First-principles data

| compound | space group | system | experiment | method | remark | result |
|---|---|---|---|---|---|---|
| monoclinic Cr1 Mn1 Si2 | No. 4 | - | - | r2SCAN meta-GGA | - | single-crystal elastic constant C46 3.1 GPa |
| cubic C1 Pb1 Sc3 | No. 221 | - | - | r2SCAN+rVV10 | - | net magnetization 0.0 Bohr magnetons per atom |
| rhombohedral ordered BiSb₀.₅As₀.₅ | No. 166 | - | - | r2SCAN+rVV10 | - | unsigned quadrupole coupling constant (QCC) of Sb 27.3 MHz; frequency of the uppermost Sb NQR line 8.19 MHz; zz component of the As electric-field-gradient tensor in its principal axis system -2.09 ×10²¹ V/m²; quadrupole asymmetry parameter for arsenic 0.00; unsigned quadrupole coupling constant (QCC) of As 15.7 MHz; frequency of the uppermost As NQR line 7.86 MHz |
| (201) orthorhombic Ge1 Sc2 surface | No. 62 | - | - | r2SCAN meta-GGA | perhaps lowered by a distortion | surface energy per unit area 1.4 J/m² |
| bixbyite In2O3 | Ia-3 | (201) surface, ending in half a plane of O over O (out of InO2), In, InO (out of InO2), half a plane of O and O, from the bulk band edges | In2O3 (Ia-3): surface ionisation energy = 8.15 eV | r2SCAN meta-GGA | - | surface ionization energy 7.1 eV |
| monoclinic Cd1 Cs1 O4 P1 | No. 4 | - | - | r2SCAN meta-GGA | - | refractive index for light polarized at θ = 42° from z and φ = 0° from x 1.637; refractive index for light polarized at θ = 48° from z and φ = 180° from x 1.650; refractive index for light polarized along the b axis 1.660 |
| hexagonal Cl2 Sr1 | No. 194 | - | Cl2 Sr1 (Fm-3m): band gap = 7.5 eV | HSE06 hybrid DFT | - | calculated E_g (direct) 5.055 eV |
| F-43m CdSe(100) on P4mm BaTiO3(100) | - | - | - | r2SCAN+rVV10 with HSE06 band edges | - | E_v(CdSe) - E_v(BaTiO₃) 2.23 eV; E_c(CdSe) - E_c(BaTiO₃) 0.34 eV |
| amorphous GeO2 | - | Zn on Ge's site, mean over sites | - | HSE06 hybrid DFT | this method missed its lab check; a learned potential made the glass | E_vert(-1→-2) referenced to the valence band maximum 4.74 eV; vertical defect level below E_c, charge state -1 to -2 0.49 eV; E_vert(-2→-1) referenced to the valence band maximum 1.75 eV; vertical defect level below E_c, charge state -2 to -1 3.46 eV |
| HfTaC2 | R-3m | Nb substituting for Ta, 1 in 7 | - | revTPSS | - | density of states within about 0.4 eV of the Fermi energy 0.275 states/eV per atom |
| tetragonal ordered CsSr₀.₅Ca₀.₅Sb | No. 115 | - | - | r2SCAN+rVV10 | - | E_form -1.0 eV atom⁻¹ |
| orthorhombic In5 Pd6 Zr1 | No. 71 | - | - | r2SCAN meta-GGA | - | zirconium 4d occupation number per atom 2.8; Zr 4d-band center vs. E_F (occupied states) -3.07 eV; palladium 4d occupation number per atom 9.3; Pd 4d-band center vs. E_F (occupied states) -3.54 eV; indium 5s occupation number per atom 1.0; In 5s-band center vs. E_F (occupied states) -6.69 eV |
| orthorhombic Al1 Cu2 La2 | No. 71 | - | - | r2SCAN meta-GGA | - | real dielectric function ε_1(633 nm) -8.2; ε″(633 nm) 20 |
| NpBr3 | P63/m | - | - | r2SCAN+U | - | first-neighbor distance r(Np–Br) 3.06 Å |
| Ni3Bi | Pm-3m | - | - | HSE06 hybrid DFT | - | density of states within about 0.4 eV of the Fermi energy 0.550 states/eV per atom |
| orthorhombic Ca3 Mg4 Zn4 | No. 71 | - | - | r2SCAN meta-GGA | - | Im ε_inter at ħω = 3 eV 4.3; Im ε_inter at ħω = 5 eV 3.4 |
| cubic Ho3 In1 N1 | No. 221 | - | - | r2SCAN meta-GGA | - | crystal density 9.60 g/cm³; decomposition energy ΔE_d (compound minus competing phases) -101 meV/atom; DOS at E_F 0.36 per eV per atom |
| rhombohedral Bi1 Cl1 O1 | No. 166 | - | - | r2SCAN+rVV10 | - | interlayer sliding barrier 1.26 meV Å⁻²; interlayer sliding barrier (at the harder gap if there are two) 1.26 meV Å⁻² |
| single-layer MoSSe (S side down)/Sb(011̄2) interface | - | - | - | r2SCAN+rVV10 | - | unrelaxed work of separation W_sep 0.365 J/m²; work function Φ of the contact 4.325 eV |
| cubic C1 Ga1 Sc3 | No. 221 | p-type carriers | - | HSE06 + SOC | - | thermopower at 600 K for a doping level of 1e+18 cm⁻³ -26 μV/K; thermopower at 600 K for a doping level of 1e+19 cm⁻³ -23 μV/K; thermopower at 600 K for a doping level of 1e+20 cm⁻³ 5 μV/K; thermopower at 600 K for a doping level of 1e+21 cm⁻³ 76 μV/K |
| cubic Ca1 Cu3 Fe2 O12 Sb2 | No. 201 | - | - | r2SCAN+U+rVV10 | - | crystal density 6.16 g/cm³; decomposition energy ΔE_d (compound minus competing phases) 7 meV/atom |
| Mo₅₉Ta₄₁ amorphous alloy | - | - | - | r2SCAN meta-GGA | a learned potential made the glass | ρ (Kubo-Greenwood, 300 K) 116 μΩ-cm |
| stannite Cu2CdSnS4 | I-42m | -1.2% uniaxial strain along [001] | - | DFT (PBEsol) | - | frequency of the lowest Γ-point optical mode (negative values denote imaginary frequencies) 58.52 cm^-1 |
| rhombohedral Bi1 F4 Ge2 H12 N3 Pb1 Te4 | No. 160 | - | - | HSE06 with spin-orbit coupling | - | HSE06 band gap including spin-orbit coupling 0.37 eV; VBM spin splitting (HSE06) 82 meV; CBM spin splitting (HSE06) 477 meV; linear spin-splitting coefficient at the conduction band minimum (HSE06) 3.60 eV Å; proportion of Rashba-type spin texture at the CB edge calculated with HSE06 100 %; HSE06 single-axis weight of the spin polarisation at the bottom of the conduction band 50 % |